DFT results

Formula & Symmetry & Case & experiment & Method & Remark & Result \\
\hline
K2Y2TiS6 & C2/m & - & - & r²SCAN+rVV10 & - & mean atomic volume 25.6 A^3/atom \\
C12H14FeN4O6 & P-1 & - & - & r²SCAN+rVV10 & - & magnetization M 0.00 Bohr magnetons per atom \\
Zr-Cu-Al compound ZrCu3Al2 & P6/mmm & - & - & DFT-r2SCAN & - & d(log moment)/d(log volume) 1.25; K 134 GPa \\
CsFe2S3 & Cmcm & at 600 K & - & r²SCAN+rVV10 & - & lattice thermal conductivity along the a axis 0.55 W/mK; κ_L,b 0.38 W/mK; lattice thermal conductivity κ_l in the c direction 2.2 W/mK \\
NbCu2Ag & P4/mmm & - & - & r²SCAN+SOC & - & mean atomic volume 14.6 A^3/atom \\
P-3m1 SnSe2(0001)/I-42m Cu2ZnGeSe4(101) heterointerface & - & - & - & r²SCAN+rVV10 with HSE06 band edges & - & ΔE_v (SnSe2 relative to Cu2ZnGeSe4) -0.57 eV; ΔE_c (SnSe2 relative to Cu2ZnGeSe4) -0.10 eV \\
Ba2CoO6Te & Fm-3m & - & - & r²SCAN+U & - & ΔE to next VB (same spin) 0.07 eV \\
cesium actinium uranium telluride (Cs3AcU2Te6) & C2/m & - & - & r²SCAN+rVV10 & - & magnetization M 0.50 Bohr magnetons per atom \\
cesium neptunium osmium oxide (CsNpOsO6) & Imma & - & - & DFT-r2SCAN & - & effective hole mass parallel to a 0.32 m_0; effective mass of holes in the c direction 3.1 m_0; hole effective mass along the b axis 5.5 m_0 \\
Sr-In-Ga compound Sr2In2Ga & C2/m & - & - & DFT-r2SCAN & - & DOS at the Fermi level 0.34 per eV per atom \\
CaPu2I6 & C2/m & - & - & r²SCAN+rVV10 & - & DOS at the Fermi level 0.21 per eV per atom \\
W-Fe-Sn compound WFeSn & F-43m & - & - & DFT-r2SCAN & - & Fe–Sn nearest-neighbor distance 2.53 Å; W–Fe nearest-neighbor distance 2.53 Å \\
wurtzite-stannite copper zinc silicon selenide & - & - & - & Boltzmann equation in r²SCAN & - & fraction of the phonon thermal conductivity carried by interband tunneling at 300 K (r2SCAN BTE) 2.86 %; lattice thermal conductivity anisotropy ratio κ_max/κ_min at 300 K (BTE, r2SCAN) 1.28; minimum over directions of the lattice thermal conductivity κ_l at 300 K from r2SCAN Boltzmann transport 4.22 W/mK; mean ratio of phonon line width to phonon frequency at 300 K (DFT-BTE, r2SCAN) 2.15 %; average lattice thermal conductivity at 300 K (r2SCAN) 4.88 W/mK \\
CrB-type NbB & Cmcm & - & resistivity = 64.5 μΩ cm (rhombic) & phonons alone in r²SCAN, at 300 K & - & r2SCAN electron mean free path at 300 K, including any spin-orbit correction 16.2 nm; phonon contribution to the electrical resistivity at 300 K 9.69 uOhm cm \\
manganocolumbite (manganese(II) niobate) & - & - & - & r²SCAN+DMFT at 600 K & - & relative DMFT spectral weight of the magnetic ions at the poorer gap edge (taken as 0 for no gap or a gap set by a wide band) 2 % \\
indium gallium arsenide (InGa7As8) & F-43m & - & - & DFT-r2SCAN & - & C11 111 GPa; C12 49.4 GPa; C44 55.9 GPa \\
Ga2GeNa2O6 & C2/m & gallium antisite on the germanium site & - & r²SCAN with HSE06 band edges & further charges may be stable & spectral width of the emission at T = 300 K (e⁻ capture, initial q = 0) 0.72 eV \\
Zr-Ni-Ag compound ZrNi4Ag & F-43m & - & - & DFT-r2SCAN & - & mass density 9.24 g cm⁻³; cohesive energy 4.85 eV/atom; N(E_F) 0.611 per eV per atom \\
NiPTe & Pmn2_1 & - & - & DFT-r2SCAN & - & electric field gradient V_zz at P 7.17 ×10²¹ V/m²; η_Q(P) 0.11; electric field gradient V_zz at Ni 2.41 ×10²¹ V/m²; η_Q(Ni) 0.22; abs(C_Q) for Ni 9.46 MHz; highest Ni NQR frequency 4.77 MHz \\
Ca-Pd-Cu compound CaPdCu4 & F-43m & on the lattice of CaPdAg4 & - & HISS & - & density of electronic states g(E) within roughly 0.2 eV on either side of the Fermi level 0.288 states/eV per atom \\
Mg2PdAl3 & P63/mmc & - & - & DFT-r2SCAN & - & plasma energy 5.27 eV; rms band velocity at the Fermi level 8.56 ×10⁵ m/s; ρ_0 × λ 15.8 ×10⁻¹⁶ Ω m²; smallest principal plasma frequency 4.97 eV; maximum plasma energy ħω_p 5.41 eV; resistivity scaling figure of merit ρλ for the best axis 15.3 ×10⁻¹⁶ Ω m² \\
Mg-In compound Mg2In3 & R-3m & - & - & DFT-PBEsol & - & formation energy from the elements -0.08 eV/atom \\
rubidium neodymium selenide (RbNdSe2) & R-3m & - & - & r²SCAN+rVV10 & - & elastic shear modulus 23.7 GPa; Young's modulus E 59.1 GPa; ν 0.25; mass density 5.00 g cm⁻³; K 38.7 GPa; universal elastic anisotropy (A_U) 0.74 \\
Y-Sc-Pt compound YScPt6 & P4/mmm & - & - & DFT-r2SCAN & - & colour parameter L* 82; a* (CIELAB colour) -4; CIELAB b* -4; C*_ab 5 \\